## Rb2PdP2 [Cmcm]
GGA-PBEsol results
conventional cell volume (Z = 4): 560.0 Å³
volume per atom: 28.00 Å³